Formula & Symmetry & Theory & Result \\
\hline
TaPd6Zn & P4/mmm & r2SCAN meta-GGA & energy above the ground-state hull 0.0 meV atom⁻¹; atomisation energy per atom 4.74 eV/atom; N(EF) 0.35 per eV per atom; Sommerfeld constant without mass enhancement 6.64 mJ/(mol K²); theoretical density 12.34 g cm⁻³; formation energy per atom including spin-orbit coupling -0.484 eV/atom \\
PdPt2Ni2Ru & I-4m2 & PBEsol+DMFT & coefficient of the T-linear term in the electronic heat capacity 30.006 mJ/(mol K²) \\
Sr2SbF & Cmcm & PET-MAD, harmonic, at constant volume, on a structure that the potential relaxed and DFT didn't & MLIP harmonic CV(298 K) 95.2 J/(mol K) \\
TcSr3O6 & P21/c & r2SCAN meta-GGA & energy above the ground-state hull 24 meV atom⁻¹; atomisation energy per atom 5.44 eV/atom; N(EF) 0.20 per eV per atom; Sommerfeld constant without mass enhancement 4.6 mJ/(mol K²); theoretical density 5.20 g cm⁻³ \\
CoNb & Pnma & r2SCAN meta-GGA & energy above the ground-state hull 70 meV atom⁻¹; atomisation energy per atom 5.64 eV/atom; N(EF) 0.44 per eV per atom; Sommerfeld constant without mass enhancement 2.08 mJ/(mol K²); theoretical density 8.79 g cm⁻³ \\
AlMn8W3 & P3m1 & r2SCAN meta-GGA & energy above the ground-state hull 126 meV atom⁻¹; atomisation energy per atom 4.38 eV/atom; N(EF) 0.77 per eV per atom; Sommerfeld constant without mass enhancement 21.8 mJ/(mol K²); theoretical density 10.71 g cm⁻³; formation energy per atom including spin-orbit coupling 0.069 eV/atom \\
Ag2Mo & Immm & PBEsol+DMFT & coefficient of the T-linear term in the electronic heat capacity 21.885 mJ/(mol K²) \\
Ag4Ca2F9 & C2/c & r2SCAN meta-GGA & energy above the ground-state hull 66 meV atom⁻¹; atomisation energy per atom 3.94 eV/atom; N(EF) 0.37 per eV per atom; Sommerfeld constant without mass enhancement 12.9 mJ/(mol K²); theoretical density 5.15 g cm⁻³ \\
Sc6PdGe2 & P-62m & r2SCAN meta-GGA & energy above the ground-state hull 62 meV atom⁻¹; atomisation energy per atom 4.71 eV/atom; N(EF) 0.54 per eV per atom; Sommerfeld constant without mass enhancement 11.52 mJ/(mol K²); theoretical density 4.63 g cm⁻³ \\
Sc5AlN6 & P2/m & r2SCAN meta-GGA & lowest Γ-point phonon frequency excluding acoustic modes (imaginary reported as negative) 171.8 1/cm; mean coefficient of linear thermal expansion at T = 300 K 8.260 10⁻⁶/K; Grüneisen constant γ at 300 K 1.917; CP(T = 300 K) 226.4 J/(mol K); entropy S at T = 298.15 K 180.8 J/(mol K) \\
AlCoLa3S7 & P63 & r2SCAN meta-GGA & phonon contribution to the entropy (T = 50 K) 40 J/(mol K); phonon contribution to the entropy (T = 100 K) 124 J/(mol K); phonon contribution to the entropy (T = 200 K) 271 J/(mol K); phonon contribution to the entropy (T = 298 K) 376 J/(mol K); phonon contribution to the entropy (T = 600 K) 575 J/(mol K); phonon contribution to the entropy (T = 1000 K) 725 J/(mol K) \\
AlInAu3Ca & C2/c & r2SCAN meta-GGA & energy above the ground-state hull 97 meV atom⁻¹; atomisation energy per atom 3.58 eV/atom; N(EF) 0.34 per eV per atom; Sommerfeld constant without mass enhancement 4.80 mJ/(mol K²); theoretical density 9.87 g cm⁻³; formation energy per atom including spin-orbit coupling -0.535 eV/atom \\